DFT results

formula  symmetry  functional  remark  semilocal-DFT surface bandgap [eV]
cubic Ge6SiO8  F-43m, #216  a search for surface states (r2SCAN)  the crystal distorts in a learned potential  2.57